Task: estimate the r2SCAN meta-GGA result for CaMnGe2 (space group P21/m).
Answer: mean Bader basin volume (Ca) 14.6 Å³, mean Bader basin volume (Mn) 15.1 Å³ and mean Bader basin volume (Ge) 25.7 Å³

Task: estimate the r²SCAN+rVV10 result for Fr₂PoSe₂ (space group #36).
Answer: mean Bader basin volume (Fr) 44.2 Å³, mean Bader basin volume (Po) 41.2 Å³ and mean Bader basin volume (Se) 42.9 Å³

Q: What does r2SCAN meta-GGA give for Ni₄PdPt₃ (space group #99)?
A: The mean Bader basin volume (Ni) is 10.2 Å³, the mean Bader basin volume (Pd) is 14.5 Å³ and the mean Bader basin volume (Pt) is 16.3 Å³.

Task: estimate the r2SCAN meta-GGA result for Zr2V3Mn (space group R-3m).
Answer: mean Bader basin volume (Zr) 16.2 Å³, mean Bader basin volume (V) 16.2 Å³ and mean Bader basin volume (Mn) 19.0 Å³

Task: estimate the r2SCAN meta-GGA result for Ga₃Rh₂RuZr₃ (space group #189).
Answer: mean Bader basin volume (Zr) 13.7 Å³, mean Bader basin volume (Ru) 19.8 Å³, mean Bader basin volume (Rh) 21.4 Å³ and mean Bader basin volume (Ga) 15.8 Å³

Q: What does r2SCAN meta-GGA give for Ti₃Zn₅ (space group #65)?
A: The mean Bader basin volume (Ti) is 12.0 Å³ and the mean Bader basin volume (Zn) is 17.0 Å³.

Q: What does r2SCAN meta-GGA give for As₃CuLa₂Pd₄ (space group #115)?
A: The mean Bader basin volume (La) is 21.5 Å³, the mean Bader basin volume (Pd) is 18.9 Å³, the mean Bader basin volume (Cu) is 14.1 Å³ and the mean Bader basin volume (As) is 19.6 Å³.

Task: estimate the r2SCAN meta-GGA result for CaCeH₆Re (space group #216).
Answer: mean Bader basin volume (Ca) 13.1 Å³, mean Bader basin volume (Ce) 19.9 Å³, mean Bader basin volume (Re) 18.3 Å³ and mean Bader basin volume (H) 8.0 Å³

Task: estimate the r2SCAN meta-GGA result for La₆O₁₂Os (space group #148).
Answer: mean Bader basin volume (La) 19.0 Å³, mean Bader basin volume (Os) 10.6 Å³ and mean Bader basin volume (O) 15.0 Å³

Task: estimate the r²SCAN+rVV10 result for Ba₂I₆InTl (space group #146).
Answer: mean Bader basin volume (Tl) 34.2 Å³, mean Bader basin volume (Ba) 30.2 Å³, mean Bader basin volume (In) 33.1 Å³ and mean Bader basin volume (I) 57.1 Å³

Q: What does r²SCAN+rVV10 give for Rb4MgAs2 (space group R-3m)?
A: The mean Bader basin volume (Rb) is 34.7 Å³, the mean Bader basin volume (Mg) is 16.4 Å³ and the mean Bader basin volume (As) is 67.3 Å³.

Q: What does r²SCAN+rVV10 give for C₆H₁₄N₈NiO₂ (space group #14)?
A: The mean Bader basin volume (Ni) is 11.7 Å³, the mean Bader basin volume (C) is 7.8 Å³, the mean Bader basin volume (O) is 14.8 Å³, the mean Bader basin volume (N) is 12.1 Å³ and the mean Bader basin volume (H) is 5.7 Å³.